Computed values

According to r2SCAN, ScIn3O3 in P31m has a total spin moment of 0.00 μB per formula unit. At the r2SCAN level, TaTiSi in #70 shows a total magnetic moment per formula unit of 0.00 μB. According to r²SCAN+rVV10, Mg$_2$NaKCl$_6$ in #146 has a total magnetic moment of 0.00 μB per formula unit. At the r²SCAN+U level, Mn$_2$CuBa$_2$F$_{14}$ in #15 shows a magnetic moment per formula unit of 5.00 μB. According to r²SCAN+D4, TaZr$_3$Se$_8$ in #164 has a net moment of 0.00 μB/formula unit. At the r2SCAN level, V12O19 in P-1 (remark: the magnetic order is undecided) shows a total spin moment of 0.04 μB per formula unit. At the r²SCAN+rVV10 level, CuLaCl$_4$ in #88 shows a total spin moment of 0.00 μB per formula unit. According to PBEsol, B2 PdAl in Pm-3m has a magnetic moment per formula unit of 0.00 μB. According to PBEsol, GaCr in #63 (remark: another spin order may be lower) has a net magnetisation per formula unit of 0.81 μB. At the r²SCAN+D4 level, Te3Cl2 in P21/c shows a net magnetic moment of 0.00 μB/formula unit. At the HISS level, Co$_3$RuSc$_2$ in #166 shows a total magnetic moment of 5.67 μB per formula unit. At the r2SCAN level, CrRh2 in P63/mmc shows a net moment of 0.00 μB/formula unit.